When BiNb2Te3 (space group P-3m1, No. 164) is calculated with rev-vdW-DF2, the unit cell volume is 301.7 Å³, the number of formula units Z is 2 and the volume per atom is 25.14 Å³.